DFT results

Ru7Rh (P-6m2) was studied in GFN1-xTB (tight binding), where its cell volume (8 atoms) equals 112.8 Å³.

Within PET-OMat-S (machine-learned potential), IrPtGe2 (Pmn21) is found to have a unit cell volume (Z = 2) of 130.9 Å³.

orthorhombic germanium(II) sulfide (Pnma) was studied in rev-vdW-DF2, where its unit cell volume equals 167.2 Å³ and its number of atoms in the cell equals 8.

YHfSnN3 (Cm) was studied in r²SCAN+rVV10, where its unit cell volume equals 2599 Å³, its number of formula units Z equals 26 and its volume per atom equals 16.66 Å³.

Within PET-OMAD-S+D3(BJ) (machine-learned potential), GaAl2As3 (P3m1) is found to have a volume of the conventional unit cell (6 atoms) of 133.1 Å³ and a volume per atom of 22.18 Å³.

Within r2SCAN meta-GGA, willemite-type zinc orthogermanate is found to have a volume of the unit cell (hexagonal axes, Z = 18) of 1680 Å³ and a volume per atom of 13.33 Å³.

NiTcO3 (R-3) was studied in r²SCAN+rVV10, where its unit cell volume (hexagonal axes, Z = 6) equals 306.0 Å³.

TaNbO5 (Pmc21) was studied in MACE-MPA-0 (machine-learned potential), where its unit cell volume (Z = 2) equals 246.0 Å³.

Within r2SCAN meta-GGA, Ti3NbC2 (R-3m) is found to have a unit cell volume (hexagonal axes) of 483.8 Å³ and a number of formula units Z of 6.

Within r2SCAN meta-GGA, Sc2N (P63/mmc) is found to have a conventional cell volume of 96.48 Å³ and a number of atoms in the cell of 6.

Within DFT (PBE), HfZr2WO8 (P-4m2) is found to have a volume of the conventional unit cell (Z = 1) of 132.4 Å³ and a volume per atom of 11.03 Å³.

Within MACE-MPA-0+D3(BJ) (machine-learned potential), beta-gallium sesquioxide (C2/m) is found to have a cell volume V of 214.4 Å³ and a number of atoms in the cell of 20.

Within r2SCAN meta-GGA, defect chalcopyrite zinc selenogallate is found to have a unit cell volume (14 atoms) of 338.7 Å³.

InGaAlAs3 (P3m1) was studied in DFT (PBEsol), where its cell volume (6 atoms) equals 147.2 Å³.

calcium gallogermanate (C2) was studied in r2SCAN meta-GGA, where its unit-cell volume (Z = 2) equals 562.6 Å³.

MgMn6Sn5Ge (P6mm) was studied in r2SCAN meta-GGA, where its volume of the unit cell (13 atoms) equals 242.6 Å³ and its volume per atom equals 18.66 Å³.

silver tantalate (Pm-3m) was studied in DFT (PBEsol), where its unit cell volume equals 61.86 Å³ and its number of atoms in the cell equals 5.

KNi2Se2 (I4/mmm) was studied in vdW-DF3-opt1, where its cell volume equals 191.6 Å³ and its number of atoms in the cell equals 10.

Within rev-vdW-DF2, Cs2Au2ZnHgTe4 (C222) is found to have a volume of the unit cell of 736.4 Å³ and a number of formula units Z of 2.

Within r²SCAN+rVV10, Ba3ZnON2 (P4/mmm) is found to have a conventional cell volume of 152.3 Å³, a number of atoms in the cell of 7 and a volume per atom of 21.76 Å³.

Within r2SCAN meta-GGA, sodium indate (R-3m) is found to have a volume of the conventional unit cell (hexagonal axes) of 148.4 Å³ and a number of formula units Z of 3.

HfPtGe2 (Pmn21) was studied in DFT (PBE), where its cell volume equals 146.3 Å³, its number of atoms in the cell equals 8 and its volume per atom equals 18.28 Å³.

Within RPBE, Ga2AsN (P-4m2) is found to have a unit cell volume (4 atoms) of 70.45 Å³.

CaCr2O(PO4)2 (Pnma) was studied in r²SCAN+U, where its conventional cell volume equals 651.8 Å³ and its number of formula units Z equals 4.